Computed values

Crystal, Space group, System, Theory, Remark, Result
Te3Se, "C2/m, no. 12", -, r2SCAN+rVV10, -, incompressibility 51 GPa
RuIn3, P42/mnm, -1.2% biaxial strain in the (110) plane, DFT-PBEsol, -, mean atomic volume 21.7 A^3/atom
hexagonal Pt2Si3(0001) on monoclinic Al2O3(100), -, -, r2SCAN+rVV10 with HSE06 band edges, this method failed a lab check: a barrier's change between two metals on one substrate, Schottky barrier Φ_n 2.54 eV; Schottky barrier Φ_p 4.09 eV
Pd3IrLa2Ge4, "P4mm, no. 99", -, DFT-r2SCAN, -, closest Ir–Ge contact distance 2.44 Å; closest Pd–Ge contact distance 2.50 Å; closest La–Ge contact distance 3.27 Å